Computed values

Task: estimate the r2SCAN+rVV10 result for monoclinic TaF5 [Cc].
Answer: cohesive energy per atom with spin-orbit coupling (SOC) 5.47 eV atom⁻¹

Q: What does r²SCAN give for rhombohedral Na3WO3F3 [R3]?
A: The cohesive energy per atom with spin-orbit coupling (SOC) is 4.91 eV atom⁻¹.

Task: estimate the r²SCAN result for tetragonal Li2TaNbOs2Si2 [P-4m2].
Answer: cohesive energy per atom with spin-orbit coupling (SOC) 5.76 eV atom⁻¹

Q: What does r²SCAN give for monoclinic Mg2HfTiN4 [P2/m]?
A: The cohesive energy per atom with spin-orbit coupling (SOC) is 5.75 eV atom⁻¹.

Task: estimate the r²SCAN result for trigonal LaAlWO6 [P312].
Answer: cohesive energy per atom with spin-orbit coupling (SOC) 6.63 eV atom⁻¹